Computed values

[DFT-r2SCAN] Sr5Ag2O8 (No. 139), at 300 K: size of cubic forces relative to harmonic forces in per cent for classical thermal motion = 18, percentage contribution of four-phonon processes to the scattering of heat-carrying phonons = 9, off-diagonal contribution to lattice thermal conductivity in percent = 9
[DFT-r2SCAN] brannerite-type CdV2O6 (No. 12), at 300 K: size of cubic forces relative to harmonic forces in per cent for classical thermal motion = 15, percentage contribution of four-phonon processes to the scattering of heat-carrying phonons = 10, off-diagonal contribution to lattice thermal conductivity in percent = 10
[r2SCAN+U] Ni(VO)2(PO4)2 (No. 14), at 300 K: size of cubic forces relative to harmonic forces in per cent for classical thermal motion = 14, percentage contribution of four-phonon processes to the scattering of heat-carrying phonons = 7, off-diagonal contribution to lattice thermal conductivity in percent = 8
[DFT-r2SCAN] BaSiO3 (C2/c), at 300 K: size of cubic forces relative to harmonic forces in per cent for classical thermal motion = 14, percentage contribution of four-phonon processes to the scattering of heat-carrying phonons = 5, off-diagonal contribution to lattice thermal conductivity in percent = 7
[DFT-r2SCAN] Sr2Bi2O5 (P21/m), at 300 K: size of cubic forces relative to harmonic forces in per cent for classical thermal motion = 19, percentage contribution of four-phonon processes to the scattering of heat-carrying phonons = 6, off-diagonal contribution to lattice thermal conductivity in percent = 7
[DFT-r2SCAN] Cu2CdO4 (I41/a), at 300 K: size of cubic forces relative to harmonic forces in per cent for classical thermal motion = 15, percentage contribution of four-phonon processes to the scattering of heat-carrying phonons = 6, off-diagonal contribution to lattice thermal conductivity in percent = 4
[r2SCAN+rVV10] InAsS4 (No. 82), at 300 K: size of cubic forces relative to harmonic forces in per cent for classical thermal motion = 17, percentage contribution of four-phonon processes to the scattering of heat-carrying phonons = 13, off-diagonal contribution to lattice thermal conductivity in percent = 2
[DFT-r2SCAN] BaZn(CO3)F2 (No. 176), at 300 K: size of cubic forces relative to harmonic forces in per cent for classical thermal motion = 15, percentage contribution of four-phonon processes to the scattering of heat-carrying phonons = 11, off-diagonal contribution to lattice thermal conductivity in percent = 15
[r2SCAN+U] Ba2FeNbO6 (P63/mmc), at 300 K: size of cubic forces relative to harmonic forces in per cent for classical thermal motion = 14, percentage contribution of four-phonon processes to the scattering of heat-carrying phonons = 7, off-diagonal contribution to lattice thermal conductivity in percent = 21
[DFT-r2SCAN] AgMgIrF6 (No. 163), at 300 K: size of cubic forces relative to harmonic forces in per cent for classical thermal motion = 19, percentage contribution of four-phonon processes to the scattering of heat-carrying phonons = 15, off-diagonal contribution to lattice thermal conductivity in percent = 13
[DFT-r2SCAN] Sm3NiGaS7 (No. 173), at 300 K: size of cubic forces relative to harmonic forces in per cent for classical thermal motion = 18, percentage contribution of four-phonon processes to the scattering of heat-carrying phonons = 5, off-diagonal contribution to lattice thermal conductivity in percent = 11
[DFT-r2SCAN] Rb2ScSi4O10F (I4/m), at 300 K: size of cubic forces relative to harmonic forces in per cent for classical thermal motion = 14